Computed values

Crystal & Symmetry & Method & Remark & Result \\
\hline
CsNaBr$_2$ & P4/mmm, No. 123 & r2SCAN+rVV10 & - & M$_{tot}$ per f.u. 0.00 Bohr magnetons \\
Li$_5$Ni$_7$O$_{12}$ & P1, No. 1 & DFT (r2SCAN) & the magnetic order is undecided & net moment 3.00 μB/formula unit \\
LaGaTe$_2$ & R$\bar{3}$m, No. 166 & r2SCANh & - & net magnetic moment 0.00 μB per formula unit \\
Cu$_2$ErSi$_2$ & I4/mmm, tetragonal & DFT-PBE & 4f moments left out & total spin moment per formula unit 0.00 μB \\